| compound | symmetry | method | result |
|---|---|---|---|
| Lu1 O8 Ta2 Y1 | I-4, No. 82 | r²SCAN | unit cell volume (24 atoms) 291.5 Å³ |
| Cu1 Re1 Sc2 | Fm-3m, No. 225 | r²SCAN | unit cell volume 269.4 Å³; number of formula units Z 4 |
| Mo7 Ti1 | C2/m, No. 12 | LDA | unit cell volume (Z = 2) 239.4 Å³ |
| Bi1 O6 Pb1 Pt1 | P312, No. 149 | SevenNet-0 (machine-learned potential) | unit cell volume 137.1 Å³; number of formula units Z 1 |
| Au3 Pb1 Rb3 Sb1 | R3m, No. 160 | GGA-PBE | unit cell volume (hexagonal axes, Z = 3) 879.4 Å³ |
| ordered Sn0.25Ge0.5Si0.25O2 | Pmmn, No. 59 | MACE-MPA-0 (machine-learned potential) | unit cell volume (24 atoms) 239.5 Å³ |
| K1 Li1 Te2 Zn1 | P3m1, No. 156 | GGA-PBEsol | unit cell volume 142.6 Å³; number of formula units Z 1; volume per atom 28.52 Å³ |
| O9 Rh2 Sr3 | R-3c, No. 167 | r²SCAN | unit cell volume (hexagonal axes) 1071 Å³; number of formula units Z 6; volume per atom 12.75 Å³ |
| In1 Mg3 N12 S6 Ti12 | P-31m, No. 162 | r²SCAN | unit cell volume (34 atoms) 430.1 Å³ |
| In4 N1 Sb3 | P3m1, No. 156 | GGA-PBEsol | unit cell volume 235.5 Å³; number of atoms in the cell 8 |
| PaBeSi | P63/mmc | r²SCAN | unit cell volume (Z = 2) 103.3 Å³ |
| Bi1 Br6 Rb1 Sr1 | P-31c, No. 163 | r²SCAN+rVV10 | unit cell volume 712.8 Å³; number of atoms in the cell 18; volume per atom 39.60 Å³ |
| C28H30MnN6O8S2 | P-1, No. 2 | r²SCAN+rVV10 | unit cell volume 758.2 Å³; number of atoms in the cell 75 |
| Ga2 Li2 S3 Se1 | Cm, No. 8 | PET-OMAD-S (machine-learned potential) | unit cell volume 325.7 Å³; number of formula units Z 2; volume per atom 20.35 Å³ |
| Cd1 La6 Si1 Zn4 | Cmmm, No. 65 | PET-MAD-S 1.6 (machine-learned potential) | unit cell volume 640.4 Å³; number of formula units Z 2 |
| L12 TmAl3 | - | r²SCAN | unit cell volume (Z = 1) 73.68 Å³ |
| Cl3 Cs1 Tc1 | P63/mmc, No. 194 | r²SCAN+rVV10 | unit cell volume 252.5 Å³; number of atoms in the cell 10; volume per atom 25.25 Å³ |
| Ca2 Cd1 O6 Se1 | R-3, No. 148 | GGA-PBEsol | unit cell volume (hexagonal axes) 359.4 Å³; number of formula units Z 3 |
| Ag1 Cu2 Sc4 Zn1 | R-3m, No. 166 | r²SCAN | unit cell volume (hexagonal axes) 434.9 Å³; number of formula units Z 3 |
| As2 Nb1 | I4/mmm, No. 139 | vdW-DF | unit cell volume (6 atoms) 110.5 Å³ |
| corundum-type Mg4Ta2O9 | - | HSE | unit cell volume (30 atoms) 322.8 Å³; volume per atom 10.76 Å³ |
| La7Ni17 | C2 | r²SCAN | unit cell volume 1524 Å³; number of formula units Z 4 |
| Ni1 W1 | P4/mmm, No. 123 | GGA-PBE | unit cell volume (Z = 1) 26.84 Å³ |
| N1 Ti1 W1 | Imma, No. 74 | r²SCAN+SOC | unit cell volume 143.4 Å³; number of formula units Z 4 |
| vacancy-ordered double perovskite Rb2TiBr6 | - | r²SCAN+rVV10 | unit cell volume 1122 Å³; number of formula units Z 4; volume per atom 31.18 Å³ |
| O6 Ti1 Zr2 | I4/mmm, No. 139 | SevenNet-l3i5 (machine-learned potential) | unit cell volume (Z = 2) 193.5 Å³ |
| Ba8 La1 Se10 Y1 | P4, No. 75 | MACE-MPA-0 (machine-learned potential) | unit cell volume 690.7 Å³; number of formula units Z 1; volume per atom 34.53 Å³ |
| Nb1 Ni6 Si1 | P4/mmm, No. 123 | GGA-PBEsol | unit cell volume 89.21 Å³; number of atoms in the cell 8; volume per atom 11.15 Å³ |
| MgLi2PbS4 | I-42m | r²SCAN-L | unit cell volume 357.4 Å³; number of atoms in the cell 16; volume per atom 22.34 Å³ |
| Mg2 O8 Sn3 | P-1, No. 2 | r²SCAN | unit cell volume (Z = 1) 151.8 Å³ |
| MgRhCoSi | F-43m | MACE-MPA-0 (machine-learned potential) | unit cell volume 203.3 Å³; number of atoms in the cell 16; volume per atom 12.71 Å³ |
| Au1 Cu1 Pd2 Sn2 | P3m1, No. 156 | HSE12 | unit cell volume (Z = 1) 101.7 Å³; volume per atom 16.94 Å³ |